{"formula": "CoNbPt6", "sg": "C2/m", "xc": "r2SCAN", "net magnetic moment μ [μB per atom]": 0.31}
{"formula": "Ce4NaS5", "sg": "I4/m", "xc": "r2SCAN", "net magnetic moment μ [μB per atom]": 0.24}
{"formula": "Ba6Bi3O", "sg": "Cmc2_1", "xc": "r²SCAN+rVV10", "net magnetic moment μ [μB per atom]": 0.08}
{"formula": "defect chalcopyrite manganese gallium sulfide", "case": "ε_biax = -1.5% in the (001) plane", "xc": "r2SCAN", "net magnetic moment μ [μB per atom]": 0.71}
{"formula": "Cr3O10Sr4", "sg": "I4/mmm", "xc": "mBEEF", "remark": "not the ground state", "net magnetic moment μ [μB per atom]": 0.35}
{"formula": "Nb3Pd", "sg": "Cmmm", "xc": "r2SCAN", "net magnetic moment μ [μB per atom]": 0.00}
{"formula": "AcPb2S6U", "sg": "R3", "xc": "r²SCAN+rVV10", "net magnetic moment μ [μB per atom]": 0.00}
{"formula": "thorium ditelluride", "sg": "Pnma", "xc": "PBEsol", "net magnetic moment μ [μB per atom]": 0.00}
{"formula": "barium aluminum tantalate", "sg": "Fm-3m", "xc": "HSE06", "net magnetic moment μ [μB per atom]": 0.00}
{"formula": "Ga2Mn2Y", "sg": "I4/mmm", "xc": "PBEsol", "remark": "not the ground state", "net magnetic moment μ [μB per atom]": 0.91}
{"formula": "CoMn2V3", "sg": "P4/mmm", "xc": "r2SCAN", "net magnetic moment μ [μB per atom]": 0.27}
{"formula": "AlMnSi", "sg": "P4/nmm", "xc": "r²SCAN+rVV10", "net magnetic moment μ [μB per atom]": 0.00}
{"formula": "RhSc6Te2", "sg": "P-62m", "xc": "r2SCAN", "remark": "the magnetic order is undecided", "net magnetic moment μ [μB per atom]": 0.11}
{"formula": "VHBr", "sg": "Pmmn", "xc": "r²SCAN+rVV10", "net magnetic moment μ [μB per atom]": 0.00}
{"formula": "VWSb", "sg": "I4/mmm", "xc": "r²SCAN+rVV10", "net magnetic moment μ [μB per atom]": 0.00}
{"formula": "Zr2TaW2C5", "sg": "P3m1", "xc": "r2SCAN", "net magnetic moment μ [μB per atom]": 0.00}